Simulation summary

r²SCAN gives Al₃GaAg₁₂ (P4/mmm, #123) an intraband plasma frequency of 7.67 eV, a root-mean-square Fermi velocity of 11.4 ×10⁵ m/s, a ρ·λ of 9.95 ×10⁻¹⁶ Ω m², an ω_p,min of 7.62 eV, a Drude plasma energy (maximum over directions) of 7.69 eV and a product of resistivity and electron mean free path along the most favourable axis of 9.87 ×10⁻¹⁶ Ω m². HSE06+SOC gives beta-magnesium silver antimonide (P4/nmm, #129) a Seebeck coefficient at zero doping and 300 K with 1/τ(E) ∝ DOS(E) of 3 μV K⁻¹, a Seebeck coefficient at zero doping and 600 K with 1/τ(E) ∝ DOS(E) of 3 μV K⁻¹ and a Seebeck coefficient at zero doping and 900 K with 1/τ(E) ∝ DOS(E) of -3 μV K⁻¹. LDA gives RuMgGe₂O₆ (C2/m, #12) a density of states N(E) averaged over approximately E_F ± 0.2 eV of 0.185 states/eV per atom. r²SCAN+SOC gives Rb₈O₃F₂ (C2/m, #12) a hole-band spin splitting of 0.00 meV, a k-linear spin-splitting coefficient of the valence band of 0.00 eV Å, a magnitude of the conduction-band spin splitting of 0.00 meV and a spin-splitting strength α in the conduction band of 0.00 eV Å. HSE predicts that Bi₈Mg₄EuSr₃ (Amm2, #38) has a magnetization M of 0.4 Bohr magnetons per atom. r²SCAN predicts that Fe₃ScSi₂ (Pmmn, #59) has an incompressibility of 140 GPa. HSE predicts that Cs₂PoS₂ (Cmc2₁, #36) has a calculated E_gap of 1.7 eV. r²SCAN gives ZrCu₂Tl₂S₄ (C2/m, #12) a NN Cu–S separation of 2.29 angstrom, a NN Zr–S separation of 2.60 angstrom and a NN Tl–S separation of 3.13 angstrom. r²SCAN predicts that Mo6Fe3RhN2 (P21) has a ΔE_f of -0.2 eV atom⁻¹. r²SCAN+rVV10 predicts that Fm-3m CaF2(110) on Pmc21 AlGaN2(100) [wurtzite (11-20)] has an ideal work of separation (W_sep) of 1.52 J m⁻², a shortest distance across the interface of 1.76 angstrom and an interface dipole potential step ΔV of -2.22 eV. r²SCAN+U and HSE06 gives CrNa₂F₄ (P2₁/c, #14) a max. polar LO freq. of 554 cm⁻¹. r²SCAN gives Ga₂Ag₂Se₃S(110) surface (C2, #5) (top layer Ag, then Se, from the bulk band edges) an E_vac − E_CBM of 4.5 eV.